Simulation summary

Formula; Space group; Functional; Result
HfTiMoPd; P4mm; DFT (r2SCAN); "conventional cell volume 67.49 Å³; number of formula units Z 1; volume per atom 16.87 Å³"
C16H15ClN2O; #2; r2SCAN+rVV10; "conventional cell volume 679.7 Å³; number of atoms in the cell 70"
C6H16Cu2N2O12; #2; rVV10; conventional cell volume (Z = 1) 349.5 Å³
AgInSe2O8; #12; DFT (PBEsol); "conventional cell volume 352.7 Å³; number of atoms in the cell 24"
Ti8CoSb2; #12; DFT (r2SCAN); "conventional cell volume 373.6 Å³; number of formula units Z 2; volume per atom 16.98 Å³"
K2NiF4-type barium orthostannate; -; rigid-ion Morse (force field); conventional cell volume (Z = 2) 229.1 Å³
MoW3; Immm; DFT-LDA; "conventional cell volume 122.1 Å³; number of formula units Z 2"
BST50; #107; DFT (PBE); "conventional cell volume 257.6 Å³; number of atoms in the cell 20"
RuNiPtAl3; #12; DFT (r2SCAN); "conventional cell volume 314.7 Å³; number of atoms in the cell 24"
Pd3CuIn2; #123; HSE12s; "conventional cell volume 96.61 Å³; number of atoms in the cell 6"
Heusler MnNi2Ge; -; PET-OMat-S (machine-learned potential); "conventional cell volume (Z = 4) 193.5 Å³; volume per atom 12.09 Å³"
HfZr2W3N6; #143; DFT (PBE); "conventional cell volume 141.5 Å³; number of atoms in the cell 12; volume per atom 11.79 Å³"